HSE06+D3 gives COTe (R3m) (remark: doubtful: two programs disagree under rev-vdW-DF2) a unit cell volume (hexagonal axes, 9 atoms) of 271.8 Å³.
r2SCAN+rVV10 gives orthorhombic BaMg₂S₃ (Immm) a unit cell volume (Z = 2) of 274.6 Å³ and a volume per atom of 22.88 Å³.
DFT-r2SCAN predicts that monoclinic Ge₃Si₃N₈ (Pm) has a unit cell volume of 158.6 Å³, a number of formula units Z of 1 and a volume per atom of 11.33 Å³.
DFT-r2SCAN predicts that tetragonal AlBP₂ (P4̄m2) has a unit cell volume of 63.63 Å³, a number of formula units Z of 1 and a volume per atom of 15.91 Å³.
DFT-r2SCAN gives monoclinic HgZn₄SeTe₄ (Cm) a unit cell volume of 570.5 Å³ and a number of formula units Z of 2.
SevenNet-l3i5 (machine-learned potential) gives rhombohedral Bi₂RuAlO₆ (R3̄) a unit cell volume (hexagonal axes, 30 atoms) of 356.4 Å³ and a volume per atom of 11.88 Å³.
DFT-r2SCAN predicts that tetragonal LiAg₂VS₄ (I4̄2m) has a unit cell volume of 347.4 Å³ and a number of formula units Z of 2.
DFT-r2SCAN gives triclinic FeCo₄Ni₇ (P1̄) a unit cell volume of 128.4 Å³ and a number of atoms in the cell of 12.
DFT-r2SCAN gives orthorhombic TaMo₃ (Immm) a unit cell volume (8 atoms) of 129.6 Å³.
DFT-r2SCAN predicts that Heusler Pd₂MnIn has a unit cell volume (Z = 4) of 259.2 Å³.
MACE-MPA-0 (machine-learned potential) predicts that triclinic Fe₂Co₃Pt₃Ni₄ (P1̄) has a unit cell volume (12 atoms) of 150.0 Å³.
DFT-PBEsol predicts that wurtzite gallium mononitride has a unit cell volume (Z = 2) of 45.48 Å³.
SevenNet-0 (machine-learned potential) predicts that orthorhombic Hf₃Co₄Ni₂Si₆ (F222) has a unit cell volume of 809.2 Å³, a number of formula units Z of 4 and a volume per atom of 13.49 Å³.
DFT-r2SCAN gives hexagonal NaHfS₂ (P6₃/mmc) a unit cell volume of 156.4 Å³, a number of formula units Z of 2 and a volume per atom of 19.55 Å³.
DFT-r2SCAN predicts that stishovite (silicon(IV) oxide) (P4₂/mnm) has a unit cell volume (Z = 2) of 46.74 Å³.
r2SCAN-L predicts that orthorhombic Ag₂ZnSiS₂Te₂ (Fmm2) has a unit cell volume (32 atoms) of 812.6 Å³.
DFT-r2SCAN gives Ag9Au (P4/mmm) a unit cell volume (10 atoms) of 173.0 Å³.
MACE-MPA-0+D3(BJ) (machine-learned potential) predicts that Si2ZrTiO8 (Cmm2) has a unit cell volume of 231.6 Å³ and a number of formula units Z of 2.
rev-vdW-DF2 gives trigonal TaMoSi₄C₆ (P3m1) a unit cell volume of 137.6 Å³, a number of atoms in the cell of 12 and a volume per atom of 11.47 Å³.
DFT-HSE06 predicts that Au3ZnGa2 (P4/mmm) has a unit cell volume of 101.9 Å³, a number of atoms in the cell of 6 and a volume per atom of 16.98 Å³.
DFT-r2SCAN predicts that pseudowollastonite-type strontium metagermanate has a unit cell volume of 958.8 Å³, a number of formula units Z of 12 and a volume per atom of 15.98 Å³.
optB86b-vdW gives L21 Ni₂ZrAl a unit cell volume of 226.1 Å³, a number of formula units Z of 4 and a volume per atom of 14.13 Å³.
r2SCAN+rVV10 gives B2 YAg a unit cell volume of 47.13 Å³ and a number of atoms in the cell of 2.
DFT-PBEsol predicts that tetragonal Ru₂CoCuAl₂ (P4/mmm) has a unit cell volume of 74.12 Å³ and a number of atoms in the cell of 6.
DFT-r2SCAN gives YW5 (P2/m) a unit cell volume (6 atoms) of 103.3 Å³.
PET-OMat-S (machine-learned potential) predicts that trigonal In₄Al₂N₃As₃ (P3m1) has a unit cell volume of 243.0 Å³ and a number of atoms in the cell of 12.
DFT-r2SCAN predicts that tetragonal Ti₂Co₉Al (P4/mmm) has a unit cell volume (Z = 1) of 138.4 Å³.
DFT-r2SCAN predicts that Sn2CSi (P-4m2) has a unit cell volume of 85.33 Å³ and a number of formula units Z of 1.
SevenNet-l3i5 (machine-learned potential) gives orthorhombic Pt₅Cu (Cmmm) a unit cell volume (Z = 2) of 181.6 Å³.
r2SCAN+rVV10 gives cubic Cs₂InGaBr₆ (Fm3̄m) a unit cell volume of 1389 Å³, a number of formula units Z of 4 and a volume per atom of 34.72 Å³.
vdW-DF-cx predicts that LiRhIn2 (Fm-3m) has a unit cell volume (16 atoms) of 273.2 Å³.
AM05 gives monoclinic BaAlGaO₄ (Cc) a unit cell volume (Z = 4) of 428.1 Å³.